First-principles data

[the single-layer tool (HSE06, on r²SCAN+D4's structure)] Sb2Po3 [R-3m]: band gap of a free layer in HSE06 = 0.45 eV